Sr4OF6 (P4_2/nmc), electrons as charge carriers
functional: HSE06 + spin-orbit coupling
absolute Seebeck coefficient S(T = 900 K) at doping level N = 1e+18 cm⁻³: -559 μV K⁻¹
absolute Seebeck coefficient S(T = 900 K) at doping level N = 1e+19 cm⁻³: -362 μV K⁻¹
absolute Seebeck coefficient S(T = 900 K) at doping level N = 1e+20 cm⁻³: -176 μV K⁻¹

Cr4InCoSe8 (F-43m), at 600 K
functional: r2SCAN meta-GGA
100 × F_cubic/F_harmonic at classical thermal displacements: 27
four-phonon percentage of the total scattering rate of heat-carrying phonons: 16
percentage of κ_lat carried by phonon coherences: 23

Ia-3 La2O3(110) on P21/c Pb2O3(100)
functional: r2SCAN+rVV10 with HSE06 band edges
VBO (La2O3 relative to Pb2O3): -0.85 eV
CBO (La2O3 relative to Pb2O3): 2.07 eV

Ga2Sr3As4 (C2/c), (10-1) surface, outermost layer Ga, subsurface As
functional: r2SCAN+rVV10
surface energy γ: 0.59 J/m^2

Ni2Ru3Mo (Amm2), +2% uniaxial strain along [100]
functional: MACE-MPA-0 (machine-learned potential)
average volume per atom: 13.5 A^3/atom

ZnPd3Sr4 (Pmm2)
functional: r2SCAN meta-GGA
Sr 4d projected DOS at the Fermi level (states/eV per Sr atom): 0.50
Pd 4d projected DOS at the Fermi level (states/eV per Pd atom): 0.11
Zn 3d projected DOS at the Fermi level (states/eV per Zn atom): 0.005

BaCe(CO3)2F (R-3m)
functional: r2SCAN+U
net magnetization: 0.09 μB per atom

IrY2PbO8 (Cmmm)
functional: r2SCAN meta-GGA
calculated bandgap: 0.00 eV

InAuTe2 (I-42m), electrons as charge carriers
functional: r2SCAN + spin-orbit coupling
maximum PF/τ at 300 K: 5.7 ×10¹⁰ W/(m K² s)
maximum PF/τ at 600 K: 18 ×10¹⁰ W/(m K² s)
maximum PF/τ at 900 K: 31 ×10¹⁰ W/(m K² s)

V5Ti (Cmmm), (100) surface, 8.6 Å film
functional: r2SCAN meta-GGA
mean nearest-neighbour distance: 2.503 Å
z_max − z_min of the slab's atomic positions: 6.670 Å
shortest nearest-neighbor distance: 2.456 Å

MnZn2CsI8 (R-3)
functional: r2SCAN+U+rVV10
5p orbital population per I atom (occupied states): 5.5
EF-referenced center of mass of the occupied I 5p partial DOS: -1.57 eV

β-FeSe (P4/nmm)
functional: MS2
calculated lowest direct bandgap: 0.61 eV